Calculated properties

According to r²SCAN+U, monoclinic Ni₂Co(PO₄)₂ (P2₁) has an elastic stiffness C46 of -15.0 GPa. According to HSE06 hybrid DFT, trigonal ErNiNpO₆ (P-31c) (remark: 4f moments left out) has a largest absolute integrated magnetization in any Ni atomic sphere of 1.69 μ_B. At the r2SCAN meta-GGA level, monoclinic RbVP₂O₈ (C2/m) (remark: doubtful) shows a hole eff. mass (directional harmonic avg.) of 2.976 m0. At the r2SCAN meta-GGA level, orthorhombic LiSbO₃ (Pnna) shows a splitting of the top two valence bands of 0.14 eV.